First-principles data

Formula; Symmetry; Method; Result
Na2Ga2OSe3; C2, #5; HISS; minimum optical phonon frequency ω_min at the Γ point (imaginary modes negative) 65.90 cm^-1
Rb2Cd2F4BrCl; I4mm, #107; r2SCAN meta-GGA; "minimum optical phonon frequency ω_min at the Γ point (imaginary modes negative) 58.31 cm^-1; one-third of the trace of the high-frequency dielectric tensor 2.441; n∞ (orientational average) 1.562; ne − no 0.054"